DFT results

Rb2PdF3I in Amm2, No. 38; optB88-vdW; unit-cell volume 324.8 Å³; number of formula units Z 2
Hf5PbSe8 in C2/m, No. 12; r2SCAN+rVV10; unit-cell volume 646.9 Å³; number of atoms in the cell 28
Be2(BO3)(OH) in Pbca; r2SCAN+rVV10; unit-cell volume (Z = 8) 516.5 Å³; volume per atom 8.070 Å³
NaGeTaO5 in C2/c, No. 15; r²SCAN; unit-cell volume 410.6 Å³; number of formula units Z 4; volume per atom 12.83 Å³
MgCu6Zn5 in P3m1, No. 156; r²SCAN; unit-cell volume 155.4 Å³; number of atoms in the cell 12
Zr4Co4AlSn in C2/m, No. 12; r²SCAN; unit-cell volume (Z = 2) 328.6 Å³
Mg2SSe in I-42d, No. 122; GGA-PBEsol; unit-cell volume 388.3 Å³; number of formula units Z 4
monobasic potassium phosphate (KH2PO4) in Fdd2, No. 43; r²SCAN; unit-cell volume 774.4 Å³; number of formula units Z 8